Calculated properties

compound & symmetry & method & remark & result \\
\hline
trigonal S$_{25}$V$_{13}$ & No. 147 & DFT-r2SCAN & the magnetic order is undecided & largest atomic magnetic moment 1.81 μ_B; magnetization 0.25 T; energy by which FM order is favored over the best competing order 2 meV per magnetic atom \\
orthorhombic manganese uranate & No. 74 & r²SCAN+U & - & largest atomic magnetic moment 4.12 μ_B; magnetization 0.75 T; energy by which FM order is favored over the best competing order 5 meV per magnetic atom \\
Mn5Al2Si3 & P4mm & DFT-r2SCAN & - & largest atomic magnetic moment 3.59 μ_B; magnetization 0.32 T; abs(P(E$_F$)) 36 %; energy by which FM order is favored over the best competing order -37 meV per magnetic atom \\
triclinic Bi$_2$CuInO$_6$ & No. 2 & r²SCAN+rVV10 & - & largest atomic magnetic moment 0.57 μ_B; magnetization 0.00 T \\
orthorhombic Ba$_3$Cu$_6$La$_3$O$_{14}$ & No. 42 & r²SCAN+rVV10 & the magnetic order is undecided & largest atomic magnetic moment 0.50 μ_B; magnetization 0.00 T; abs(P(E$_F$)) 0.00 %; energy by which FM order is favored over the best competing order -57 meV per magnetic atom \\
hexagonal CaNi$_4$O$_8$ & No. 194 & r²SCAN+U+rVV10 & - & largest atomic magnetic moment 1.68 μ_B; magnetization 0.00 T; energy by which FM order is favored over the best competing order -3 meV per magnetic atom \\
rhombohedral In$_{23}$MgS$_{48}$Sc$_7$Tc & No. 146 & DFT-r2SCAN & the magnetic order is undecided & largest atomic magnetic moment 1.95 μ_B; magnetization 0.02 T; energy by which FM order is favored over the best competing order 0.0 meV per magnetic atom \\
orthorhombic BCoPd$_5$Si & No. 26 & DFT-r2SCAN & the magnetic order is undecided & largest atomic magnetic moment 1.81 μ_B; magnetization 0.00 T; abs(P(E$_F$)) 0.00 %; energy by which FM order is favored over the best competing order -3 meV per magnetic atom \\
rhombohedral La$_2$O$_{12}$Re$_4$Sr & No. 146 & DFT-HSE06 & the magnetic order is undecided & largest atomic magnetic moment 0.86 μ_B; magnetization 0.00 T \\
orthorhombic K$_2$Ni$_2$O$_{12}$P$_3$ & No. 19 & DFT-r2SCAN & the magnetic order is undecided & largest atomic magnetic moment 0.96 μ_B; magnetization 0.00 T \\
monoclinic Ni$_2$O$_6$W & No. 7 & r²SCAN+U & - & largest atomic magnetic moment 1.71 μ_B; magnetization 0.00 T; energy by which FM order is favored over the best competing order -10.9 meV per magnetic atom \\
BaVSe4 & R-3c & DFT-r2SCAN & - & largest atomic magnetic moment 1.26 μ_B; magnetization 0.00 T; energy by which FM order is favored over the best competing order -4 meV per magnetic atom \\
tetragonal GeLi$_2$Mn$_4$N$_2$Sb & No. 123 & DFT-r2SCAN & - & largest atomic magnetic moment 3.24 μ_B; magnetization 0.00 T; abs(P(E$_F$)) 0.00 %; energy by which FM order is favored over the best competing order -150 meV per magnetic atom \\
monoclinic Ag$_3$F$_5$ & No. 11 & DFT-r2SCAN & - & largest atomic magnetic moment 0.40 μ_B; magnetization 0.00 T; energy by which FM order is favored over the best competing order -35 meV per magnetic atom \\
orthorhombic CoFeSi & No. 62 & DFT-r2SCAN & - & largest atomic magnetic moment 2.60 μ_B; magnetization 1.20 T; abs(P(E$_F$)) 46 %; energy by which FM order is favored over the best competing order 41 meV per magnetic atom \\
tetragonal CuLu$_2$O$_4$ & No. 139 & r²SCAN+U & - & largest atomic magnetic moment 0.57 μ_B; magnetization 0.00 T; energy by which FM order is favored over the best competing order -176 meV per magnetic atom \\
tetragonal CoFe$_2$Pt & No. 123 & DFT-r2SCAN & - & largest atomic magnetic moment 3.19 μ_B; magnetization 0.00 T; abs(P(E$_F$)) 0.00 %; energy by which FM order is favored over the best competing order -4 meV per magnetic atom \\
rhombohedral Fe$_5$Ge$_2$ & No. 166 & r²SCAN+rVV10 & - & largest atomic magnetic moment 2.81 μ_B; magnetization 1.67 T; abs(P(E$_F$)) 12 %; energy by which FM order is favored over the best competing order 96 meV per magnetic atom \\
cubic FeTi$_2$V & No. 225 & DFT-PBEsol & - & largest atomic magnetic moment 1.33 μ_B; magnetization 0.00 T; abs(P(E$_F$)) 0.00 %; energy by which FM order is favored over the best competing order -33 meV per magnetic atom \\
tetragonal GaNi$_2$Pt & No. 123 & DFT-r2SCAN & - & largest atomic magnetic moment 0.51 μ_B; magnetization 0.22 T; abs(P(E$_F$)) 55 %; energy by which FM order is favored over the best competing order 37 meV per magnetic atom \\
Ca2CoNi2As3 & Immm & DFT-r2SCAN & the magnetic order is undecided & largest atomic magnetic moment 0.78 μ_B; magnetization 0.06 T; abs(P(E$_F$)) 1 %; energy by which FM order is favored over the best competing order 0.0 meV per magnetic atom \\
hexagonal Be$_2$Pd$_3$Th & No. 191 & DFT-r2SCAN & the magnetic order is undecided & largest atomic magnetic moment 0.16 μ_B; magnetization 0.05 T; abs(P(E$_F$)) 15 % \\
tetragonal B$_2$MnW$_2$ & No. 127 & DFT-r2SCAN & - & largest atomic magnetic moment 2.43 μ_B; magnetization 0.00 T; abs(P(E$_F$)) 0.00 %; energy by which FM order is favored over the best competing order -37 meV per magnetic atom \\
tetragonal Fe$_5$Si$_2$W & No. 115 & DFT-r2SCAN & - & largest atomic magnetic moment 2.56 μ_B; magnetization 1.36 T; abs(P(E$_F$)) 13 %; energy by which FM order is favored over the best competing order 36.4 meV per magnetic atom \\
orthorhombic BiCrGeO$_5$ & No. 55 & DFT-r2SCAN & - & largest atomic magnetic moment 2.37 μ_B; magnetization 0.00 T; energy by which FM order is favored over the best competing order -53.9 meV per magnetic atom \\
GdIn2O4 & P-3m1 & DFT-r2SCAN & the magnetic order is undecided & largest atomic magnetic moment 6.86 μ_B; magnetization 0.00 T; abs(P(E$_F$)) 0.00 %; energy by which FM order is favored over the best competing order -4 meV per magnetic atom \\
orthorhombic Ba$_2$Mn$_4$O$_{11}$Sm$_2$ & No. 72 & DFT-r2SCAN & 4f moments left out & largest atomic magnetic moment 3.15 μ_B; magnetization 0.00 T; energy by which FM order is favored over the best competing order -33 meV per magnetic atom \\
tetragonal Nd$_2$ScSi$_2$ & No. 127 & DFT-r2SCAN & 4f moments left out & largest atomic magnetic moment 0.15 μ_B; magnetization 0.04 T; abs(P(E$_F$)) 13 %; energy by which FM order is favored over the best competing order 5 meV per magnetic atom \\
Gd2BiO2 & I4/mmm & DFT-r2SCAN & - & largest atomic magnetic moment 6.85 μ_B; magnetization 0.00 T; abs(P(E$_F$)) 0.00 %; energy by which FM order is favored over the best competing order -8 meV per magnetic atom \\
trigonal Ag$_2$F$_6$In & No. 150 & DFT-r2SCAN & - & largest atomic magnetic moment 0.36 μ_B; magnetization 0.09 T; abs(P(E$_F$)) 100 %; energy by which FM order is favored over the best competing order 13 meV per magnetic atom \\
tetragonal FeIr$_2$Mg$_2$ & No. 139 & DFT-r2SCAN & - & largest atomic magnetic moment 3.43 μ_B; magnetization 0.00 T; abs(P(E$_F$)) 0.00 %; energy by which FM order is favored over the best competing order -6 meV per magnetic atom \\
tetragonal Co$_{14}$Fe$_6$Ga$_{10}$Rb & No. 115 & DFT-r2SCAN & the magnetic order is undecided & largest atomic magnetic moment 2.98 μ_B; magnetization 0.95 T; abs(P(E$_F$)) 9 %; energy by which FM order is favored over the best competing order 0.0 meV per magnetic atom \\